Calculated properties

At the r2SCAN+U level, K$_{2}$Ni$_{2}$(SeO$_{3}$)$_{3}$ (R3m) shows a magnetic moment per formula unit of 0.00 μB. According to PBEsol, FeCo$_{3}$Pd$_{3}$ (Imm2) (remark: another spin order may be lower) has a magnetic moment per formula unit of 9.03 μB. According to r2SCAN+rVV10, Na$_{2}$Sn$_{2}$O$_{3}$ (I2$_{1}$3) has a magnetic moment per formula unit of 0.00 μB. At the r2SCAN level, Mn4Fe2Zn (I4/mmm) shows a magnetic moment per formula unit of 5.92 μB. At the RPBE+U level, NiCO3 (R-3c) (remark: not the ground state) shows a magnetic moment per formula unit of 2.0 μB. At the r2SCAN level, K$_{2}$Zn$_{2}$O$_{3}$ (P2$_{1}$/c) shows a magnetic moment per formula unit of 0.00 μB. At the HSE06 level, manganese tetrafluoride (MnF$_{4}$) (P$\bar{1}$) shows a magnetic moment per formula unit of 0.00 μB. At the LDA level, Ti7In4 (R-3m) (remark: doubtful) shows a magnetic moment per formula unit of 0.00 μB.